Simulation summary

NiGaGe (R-3m); DFT-r2SCAN; interband ε2 (3 eV): 15; interband ε2 (5 eV): 10
non-crystalline Ta<sub>28.57</sub>O<sub>71.43</sub>, Eu<sub>Ta</sub>, mean over sites; DFT-r2SCAN (remark: the same calculation in HSE06 failed its lab check; a learned potential made the glass); transition level above valence band (0/-1): 1.23 eV; transition level above valence band (-1/-2): 0.65 eV; transition level above valence band (-2/-3): 2.85 eV; transition level above valence band (0/-2): 0.94 eV
NiInZrS<sub>3</sub> (P2<sub>1</sub>/m); DFT-r2SCAN; states at the Fermi level per eV per atom of its element (Ni 3d): 1.06; states at the Fermi level per eV per atom of its element (In 5s): 0.099; states at the Fermi level per eV per atom of its element (In 5p): 0.038; states at the Fermi level per eV per atom of its element (Zr 4d): 0.17; states at the Fermi level per eV per atom of its element (S 3p): 0.17
YCuIn (P6<sub>3</sub>/mmc); DFT-r2SCAN; electrons per atom (filled shells, In 5p): 2.7; band centre from the Fermi level (filled shells, In 5p): -2.04 eV